crystal & space group & method & PDOS(E$_F$) of tantalum 5d orbitals per eV per atom of Ta & PDOS(E$_F$) of palladium 4d orbitals per eV per atom of Pd & PDOS(E$_F$) of gold 5d orbitals per eV per atom of Au \\
\hline
Ta6PdAu & Pm-3 & r2SCAN & 1.61 & 0.55 & 0.30 \\